## orthorhombic NbNiB₂ (Pnma, orthorhombic)
r2SCAN, quasi-harmonic to first order, at constant pressure, with the electrons' part, if any results
r2SCAN isobaric heat capacity at 300 K: 74.4 J/(mol K)

## rhombohedral SrSiF₆ (R3̄m, rhombohedral)
r2SCAN, quasi-harmonic to first order, at constant pressure results
r2SCAN isobaric heat capacity at 300 K: 157.6 J/(mol K)

## orthorhombic Cu₂Si₃P₅ (Imm2, orthorhombic)
r2SCAN, quasi-harmonic to first order, at constant pressure, with the electrons' part, if any results
r2SCAN isobaric heat capacity at 300 K: 209 J/(mol K)

## HfMoAl (Cmcm)
r2SCAN, quasi-harmonic to first order, at constant pressure, with the electrons' part, if any results
r2SCAN isobaric heat capacity at 300 K: 70.8 J/(mol K)

## orthorhombic AuAl₉ (Cmcm, orthorhombic)
r2SCAN, quasi-harmonic to first order, at constant pressure, with the electrons' part, if any results
r2SCAN isobaric heat capacity at 300 K: 235 J/(mol K)

## anti-K2NiF4-type K₄OBr₂
r2SCAN, quasi-harmonic to first order, at constant pressure, with the electrons' part, if any results
r2SCAN isobaric heat capacity at 300 K: 177.1 J/(mol K)

## PbFCl-type SrClF
r2SCAN, quasi-harmonic to first order, at constant pressure results
r2SCAN isobaric heat capacity at 300 K: 72.0 J/(mol K)

## cubic HoPd₂Pb (Fm3̄m, cubic)
r2SCAN, quasi-harmonic to first order, at constant pressure, with the electrons' part, if any results
r2SCAN isobaric heat capacity at 300 K: 106.4 J/(mol K)

## half-Heusler ZrCoSb
r2SCAN, quasi-harmonic to first order, at constant pressure results
r2SCAN isobaric heat capacity at 300 K: 70.5 J/(mol K)

## filled skutterudite LaFe₄P₁₂
r2SCAN, quasi-harmonic to first order, at constant pressure, with the electrons' part, if any results
r2SCAN isobaric heat capacity at 300 K: 362 J/(mol K)

## monoclinic Ba(OH)₂·H₂O (Pm, monoclinic)
r2SCAN+rVV10, quasi-harmonic to first order, at constant pressure results
r2SCAN isobaric heat capacity at 300 K: 118.4 J/(mol K)

## tetragonal ThPtSi (I4₁md, tetragonal)
r2SCAN, quasi-harmonic to first order, at constant pressure, with the electrons' part, if any results
r2SCAN isobaric heat capacity at 300 K: 72.6 J/(mol K)

## KCaBi (P4/nmm)
r2SCAN+rVV10, quasi-harmonic to first order, at constant pressure, with the electrons' part, if any results
r2SCAN isobaric heat capacity at 300 K: 75.0 J/(mol K)

## LiScHf2N4 (I-4m2)
r2SCAN, quasi-harmonic to first order, at constant pressure results
r2SCAN isobaric heat capacity at 300 K: 156.8 J/(mol K)

## Dy4Ir7Sn6 (Im-3m)
r2SCAN, quasi-harmonic to first order, at constant pressure, with the electrons' part, if any results
r2SCAN isobaric heat capacity at 300 K: 420 J/(mol K)

## KC4N3 (R-3c)
r2SCAN, quasi-harmonic to first order, at constant pressure results
r2SCAN isobaric heat capacity at 300 K: 137.6 J/(mol K)